1. AgBiP₂S₆, Pb substituting for P (site 1 of 2) in a sheet, 1/6 substitution: GGA-PBE (remark: doubtful) net spin magnetization integrated over the cell 0.496 Bohr magnetons, maximum spin magnetic moment on a single atom 0.036 Bohr magnetons
2. Ge₃N₈Si₃ (space group R3), neutral N interstitial, 28-site supercell: GGA-PBEsol net spin magnetization integrated over the cell 1 Bohr magnetons, maximum spin magnetic moment on a single atom 0.168 Bohr magnetons
3. Ta2Nb4AsP5 (space group Imm2), Zr substituting for Nb (site 4 of 4), 12.5% Zr: GGA-PBEsol (remark: doubtful) net spin magnetization integrated over the cell 0.132 Bohr magnetons, maximum spin magnetic moment on a single atom 0.017 Bohr magnetons
4. GaTe, Sb substituting for Te in a sheet, 1/18 substitution: HSE (remark: doubtful) net spin magnetization integrated over the cell 1 Bohr magnetons